Simulation summary

GaTi3O6 (Pna21) by r²SCAN+U -> volume of the conventional unit cell 444.0 Å³, number of formula units Z 4
DyCd2 (P6/mmm) by r²SCAN -> volume of the conventional unit cell (Z = 1) 72.00 Å³
ZrGeSi4N8 (I-4) by GFN1-xTB (tight binding) -> volume of the conventional unit cell 314.0 Å³, number of atoms in the cell 28
Sr2AuO2Cl (R-3m) by HSE -> volume of the conventional unit cell (hexagonal axes, Z = 3) 401.2 Å³, volume per atom 22.29 Å³
CsCr5Te2Se6 (C2/m) by GGA-PBE -> volume of the conventional unit cell (28 atoms) 678.4 Å³
L12 AlCu3 (Pm-3m) by EAM (force field) -> volume of the conventional unit cell (4 atoms) 47.93 Å³, volume per atom 11.98 Å³
wurtzite ZnTe by DFT-LDA -> volume of the conventional unit cell (Z = 2) 106.7 Å³, volume per atom 26.69 Å³
KLaTe2 (R-3m) by GGA-PBE -> volume of the conventional unit cell (hexagonal axes, Z = 3) 476.4 Å³, volume per atom 39.70 Å³
SrAuSn (P4/nmm) by r²SCAN+SOC -> volume of the conventional unit cell (6 atoms) 170.0 Å³
BaZn2 (Imma) by HISS -> volume of the conventional unit cell 321.7 Å³, number of atoms in the cell 12, volume per atom 26.81 Å³
GaAl5Sb3As3 (P3m1) by r²SCAN+SOC -> volume of the conventional unit cell 313.0 Å³, number of atoms in the cell 12
spinel Ag2WO4 by r²SCAN -> volume of the conventional unit cell (56 atoms) 815.9 Å³, volume per atom 14.57 Å³